Calculated properties

triclinic NaLi₂TiBr₆ (No. 1) by r2SCAN+U+rVV10 => cell volume (Z = 1) 249.3 Å³
trigonal hydrated lime (No. 164) by HSE06 => conventional cell volume 55.80 Å³, number of atoms in the cell 5